Calculated properties

ZnLaSbO [P4/nmm]; PET-MAD-S 1.6 (machine-learned potential); cell volume 171.3 Å³; number of atoms in the cell 8
NaKCsH₂F [I4mm]; r²SCAN; cell volume (12 atoms) 271.3 Å³
Ga₅PtLa₃ [P-62m]; GGA-PBEsol; cell volume 195.9 Å³; number of atoms in the cell 9
HgZrSc₄ [P4/mmm]; GGA-PBEsol; cell volume 134.6 Å³; number of atoms in the cell 6
InAlB₂O₆ [R-3]; HSE; cell volume (hexagonal axes) 273.3 Å³; number of atoms in the cell 30; volume per atom 9.110 Å³
Ag₆TeSe₆ [R-3m]; r²SCAN; cell volume (hexagonal axes) 935.5 Å³; number of formula units Z 3
BeMnSiO4 [I-4]; r2SCAN+U; cell volume (14 atoms) 149.7 Å³
Rh₂LaSi₂ [I4/mmm]; GGA-PBEsol; cell volume 171.4 Å³; number of formula units Z 2; volume per atom 17.14 Å³
CuSe₃ [P4/mmm]; PET-OMAD-S (machine-learned potential); cell volume 86.71 Å³; number of atoms in the cell 4; volume per atom 21.68 Å³
NiBaSi [Pnma]; r²SCAN; cell volume 296.3 Å³; number of atoms in the cell 12; volume per atom 24.69 Å³
NiLiAsO₄ [Imma]; r2SCAN+U; cell volume (28 atoms) 269.9 Å³; volume per atom 9.640 Å³
Ru₆CoMn [Pmm2]; r²SCAN; cell volume (Z = 1) 106.2 Å³